DFT results

compound	space group	functional	result
Zr₆RePb₂	P6̄2m	r2SCAN	unit cell volume 203.9 Å³; number of formula units Z 1; volume per atom 22.66 Å³
BaCdMoWO₈	I4̄	PET-OMAD-S (machine-learned potential)	unit cell volume 343.4 Å³; number of atoms in the cell 24
SiO₂	C222₁	PBEsol	unit cell volume 367.2 Å³; number of formula units Z 8; volume per atom 15.30 Å³
Ag	Im-3m	PBE	unit cell volume (2 atoms) 35.91 Å³; volume per atom 17.96 Å³